compound & space group & case & theory & remark & result & lab value \\
\hline
NiV$_3$O$_8$ & P1, triclinic & at 600 K & r2SCAN+U & - & κ$_L$ along a 3.1 W/m-K; b-direction phonon thermal conductivity k$_{ph}$ 2.6 W/m-K; κ$_L$ along c 2.7 W/m-K & - \\
Ba$_2$MgBi$_2$ & Cmc2$_1$, orthorhombic & at 300 K & r2SCAN+rVV10 & - & κ$_L$ along a 2.1 W/m-K; b-direction phonon thermal conductivity k$_{ph}$ 1.1 W/m-K; κ$_L$ along c 1.3 W/m-K & - \\
HfSnO$_3$ & R$\bar{3}$, rhombohedral & at 600 K & r2SCAN+rVV10 & - & lattice contribution to the thermal conductivity 5.7 W/m-K; k$_L$ (no isotope scattering) 5.7 W/m-K; phonon thermal conductivity κ$_{ph}$ in grains of size 100 nm 3.2 W/m-K; lattice heat diffusivity 2.5 mm²/s; isochoric heat capacity Cv 2.29 MJ/(m³ K); heat-capacity-weighted phonon–phonon linewidth in per cent of frequency 4.3 & - \\
Ge$_3$AsP$_2$ & C2/m, monoclinic & at 600 K & r2SCAN+rVV10 & - & κ$_L$ along a 3.3 W/m-K; b-direction phonon thermal conductivity k$_{ph}$ 18 W/m-K; κ$_L$ along c 4.6 W/m-K & - \\
YOS & Cmce, orthorhombic & at 300 K & DFT (r2SCAN) & - & lattice contribution to the thermal conductivity 6.5 W/m-K; k$_L$ (no isotope scattering) 6.6 W/m-K; phonon thermal conductivity κ$_{ph}$ in grains of size 100 nm 5.2 W/m-K; lattice heat diffusivity 3.1 mm²/s; isochoric heat capacity Cv 2.11 MJ/(m³ K); heat-capacity-weighted phonon–phonon linewidth in per cent of frequency 1.9 & - \\
Bi$_2$OS$_2$ & P4/nmm, tetragonal & at 300 K & r2SCAN+rVV10 & - & lattice contribution to the thermal conductivity 2.9 W/m-K; k$_L$ (no isotope scattering) 2.9 W/m-K; phonon thermal conductivity κ$_{ph}$ in grains of size 100 nm 2.4 W/m-K; lattice heat diffusivity 1.6 mm²/s; isochoric heat capacity Cv 1.76 MJ/(m³ K); heat-capacity-weighted phonon–phonon linewidth in per cent of frequency 5.0 & - \\
Ba$_2$Zr$_3$O$_8$ & C2/m, monoclinic & at 600 K & DFT (r2SCAN) & - & lattice contribution to the thermal conductivity 2.5 W/m-K; k$_L$ (no isotope scattering) 2.5 W/m-K; phonon thermal conductivity κ$_{ph}$ in grains of size 100 nm 2.0 W/m-K; lattice heat diffusivity 1.1 mm²/s; isochoric heat capacity Cv 2.34 MJ/(m³ K); heat-capacity-weighted phonon–phonon linewidth in per cent of frequency 5.8 & - \\
Ba$_2$Ta$_6$O$_{15}$(SeO$_3$)$_2$ & C2/m, monoclinic & at 300 K & DFT (r2SCAN) & - & κ$_L$ along a 2.2 W/m-K; b-direction phonon thermal conductivity k$_{ph}$ 2.6 W/m-K; κ$_L$ along c 1.6 W/m-K & - \\
MoO$_3$ & R3c, rhombohedral & at 300 K & DFT (r2SCAN) & - & κ$_L$ along a 5.5 W/m-K; b-direction phonon thermal conductivity k$_{ph}$ 5.5 W/m-K; κ$_L$ along c 5.4 W/m-K & - \\
Cr$_4$OF$_{11}$ & C2, monoclinic & at 300 K & r2SCAN+U & - & κ$_L$ along a 16 W/m-K; b-direction phonon thermal conductivity k$_{ph}$ 12 W/m-K; κ$_L$ along c 12 W/m-K & - \\
α-CaAlF$_5$ & C2/c, monoclinic & at 300 K & DFT (r2SCAN) & - & κ$_L$ along a 5.3 W/m-K; b-direction phonon thermal conductivity k$_{ph}$ 3.2 W/m-K; κ$_L$ along c 5.5 W/m-K & - \\
Sr$_3$MnTi$_2$O$_9$ & P$\bar{3}$m1, trigonal & at 300 K & r2SCAN+U & - & κ$_L$ along a 7.8 W/m-K; b-direction phonon thermal conductivity k$_{ph}$ 7.8 W/m-K; κ$_L$ along c 7.5 W/m-K & - \\
Cu$_2$FeInSe$_4$ & I$\bar{4}$2m, tetragonal & at 300 K & DFT (r2SCAN) & - & lattice contribution to the thermal conductivity 7.2 W/m-K; k$_L$ (no isotope scattering) 7.2 W/m-K; phonon thermal conductivity κ$_{ph}$ in grains of size 100 nm 2.8 W/m-K; lattice heat diffusivity 4.1 mm²/s; isochoric heat capacity Cv 1.73 MJ/(m³ K); heat-capacity-weighted phonon–phonon linewidth in per cent of frequency 2.2 & - \\
Sr$_3$Fe$_2$O$_5$Br$_2$ & I4/mmm, tetragonal & at 300 K & r2SCAN+U+rVV10 & - & lattice contribution to the thermal conductivity 3.1 W/m-K; k$_L$ (no isotope scattering) 3.1 W/m-K; phonon thermal conductivity κ$_{ph}$ in grains of size 100 nm 2.5 W/m-K; lattice heat diffusivity 1.4 mm²/s; isochoric heat capacity Cv 2.16 MJ/(m³ K); heat-capacity-weighted phonon–phonon linewidth in per cent of frequency 3.6 & - \\
TbAgTe$_2$ & P$\bar{4}$2$_1$m, tetragonal & at 300 K & r2SCAN+rVV10 & - & κ$_L$ along a 1.1 W/m-K; b-direction phonon thermal conductivity k$_{ph}$ 1.1 W/m-K; κ$_L$ along c 1.2 W/m-K & - \\
Cs$_2$V$_4$O$_9$ & P4$_2$/m, tetragonal & at 300 K & r2SCAN+U & - & lattice contribution to the thermal conductivity 1.4 W/m-K; k$_L$ (no isotope scattering) 1.4 W/m-K; phonon thermal conductivity κ$_{ph}$ in grains of size 100 nm 1.3 W/m-K; lattice heat diffusivity 0.76 mm²/s; isochoric heat capacity Cv 1.87 MJ/(m³ K); heat-capacity-weighted phonon–phonon linewidth in per cent of frequency 3.1 & - \\
SrGeOSe$_2$ & P2$_1$2$_1$2$_1$, orthorhombic & at 300 K & DFT (r2SCAN) & - & κ$_L$ along a 1.5 W/m-K; b-direction phonon thermal conductivity k$_{ph}$ 0.83 W/m-K; κ$_L$ along c 0.83 W/m-K & - \\
cooperite (PtS) & - & at 600 K & DFT (r2SCAN) & - & κ$_L$ along a 33 W/m-K; b-direction phonon thermal conductivity k$_{ph}$ 33 W/m-K; κ$_L$ along c 33 W/m-K & - \\
CuGaTeS & I212121 & at 300 K & DFT (r2SCAN) & - & lattice contribution to the thermal conductivity 5.5 W/m-K; k$_L$ (no isotope scattering) 5.6 W/m-K; phonon thermal conductivity κ$_{ph}$ in grains of size 100 nm 2.7 W/m-K; lattice heat diffusivity 3.2 mm²/s; isochoric heat capacity Cv 1.71 MJ/(m³ K); heat-capacity-weighted phonon–phonon linewidth in per cent of frequency 2.9 & - \\
CmHBr$_2$ & P6$_3$/mmc, hexagonal & at 600 K & r2SCAN+rVV10 & - & lattice contribution to the thermal conductivity 3.4 W/m-K; k$_L$ (no isotope scattering) 3.4 W/m-K; phonon thermal conductivity κ$_{ph}$ in grains of size 100 nm 2.5 W/m-K; lattice heat diffusivity 2.1 mm²/s; isochoric heat capacity Cv 1.61 MJ/(m³ K); heat-capacity-weighted phonon–phonon linewidth in per cent of frequency 4.2 & - \\
ZrSiO4 & I41/amd & at 300 K & DFT (r2SCAN) & - & κ$_L$ along a 20 W/m-K; b-direction phonon thermal conductivity k$_{ph}$ 20 W/m-K; κ$_L$ along c 24 W/m-K & thermal conductivity = 0.0401 W/(cm K) (zircon, single crystal, in the basal plane, 318.7 K, natural crystal with some impurity), thermal conductivity = 4.05 W/(m K) (zircon, single crystal, along c, 311 K, natural mineral, high vacuum apparatus) \\
Co$_3$O$_4$ & Fd$\bar{3}$m, cubic & at 300 K & r2SCAN+U & - & lattice contribution to the thermal conductivity 70 W/m-K; k$_L$ (no isotope scattering) 70 W/m-K; phonon thermal conductivity κ$_{ph}$ in grains of size 100 nm 26 W/m-K; lattice heat diffusivity 23 mm²/s; isochoric heat capacity Cv 3.04 MJ/(m³ K); heat-capacity-weighted phonon–phonon linewidth in per cent of frequency 0.32 & thermal conductivity = 12.8 W/(m K) \\
ZnMnP$_2$O$_7$ & P2$_1$/c, monoclinic & at 300 K & r2SCAN+U & - & κ$_L$ along a 3.3 W/m-K; b-direction phonon thermal conductivity k$_{ph}$ 2.9 W/m-K; κ$_L$ along c 3.2 W/m-K & - \\
Zn3WN4 & I-42m & at 300 K & DFT (r2SCAN) & - & κ$_L$ along a 42 W/m-K; b-direction phonon thermal conductivity k$_{ph}$ 42 W/m-K; κ$_L$ along c 44 W/m-K & - \\
Al2SbTe4 & P4/nnc & at 300 K & r2SCAN+rVV10 & - & κ$_L$ along a 1.4 W/m-K; b-direction phonon thermal conductivity k$_{ph}$ 1.4 W/m-K; κ$_L$ along c 2.5 W/m-K & - \\
Nb3Si & I-4 & at 600 K & DFT (r2SCAN) & metallic, and in good metals electrons carry most of the heat; the lattice part leaves out scattering by electrons, so may be too high & κ$_L$ along a 2.9 W/m-K; b-direction phonon thermal conductivity k$_{ph}$ 2.9 W/m-K; κ$_L$ along c 4.3 W/m-K & - \\
WMo$_3$Te$_2$S$_6$ & P$\bar{6}$m2, hexagonal & at 600 K & r2SCAN+rVV10 & metallic, and in good metals electrons carry most of the heat; the lattice part leaves out scattering by electrons, so may be too high & κ$_L$ along a 36 W/m-K; b-direction phonon thermal conductivity k$_{ph}$ 36 W/m-K; κ$_L$ along c 0.53 W/m-K & - \\
hexagonal BaBr$_2$ & - & at 300 K & r2SCAN+rVV10 & - & κ$_L$ along a 0.54 W/m-K; b-direction phonon thermal conductivity k$_{ph}$ 0.54 W/m-K; κ$_L$ along c 0.71 W/m-K & - \\
γ-MnP$_4$ & - & at 300 K & DFT (r2SCAN) & - & lattice contribution to the thermal conductivity 44 W/m-K; k$_L$ (no isotope scattering) 44 W/m-K; phonon thermal conductivity κ$_{ph}$ in grains of size 100 nm 19 W/m-K; lattice heat diffusivity 19 mm²/s; isochoric heat capacity Cv 2.27 MJ/(m³ K); heat-capacity-weighted phonon–phonon linewidth in per cent of frequency 0.18 & - \\
Ba2Co(BO3)2 & C2/m & at 300 K & r2SCAN+U & - & κ$_L$ along a 2.7 W/m-K; b-direction phonon thermal conductivity k$_{ph}$ 2.9 W/m-K; κ$_L$ along c 2.0 W/m-K & - \\
ahlfeldite (NiSeO$_3$·2H$_2$O) & - & at 300 K & r2SCAN+U & - & lattice contribution to the thermal conductivity 3.0 W/m-K; k$_L$ (no isotope scattering) 3.1 W/m-K; phonon thermal conductivity κ$_{ph}$ in grains of size 100 nm 2.4 W/m-K; lattice heat diffusivity 1.2 mm²/s; isochoric heat capacity Cv 2.52 MJ/(m³ K) & - \\
Cu2O & I41/amd & at 300 K & DFT (r2SCAN) & - & κ$_L$ along a 3.4 W/m-K; b-direction phonon thermal conductivity k$_{ph}$ 3.4 W/m-K; κ$_L$ along c 0.89 W/m-K & Cu2O (Pn-3m): thermal conductivity = 0.0558 W/(cm K) (299.6 K, 99.96% pure, large single crystal); Cu2O (cuprite, Pn-3m): thermal conductivity = 5.58 W/(m K) (299 K) \\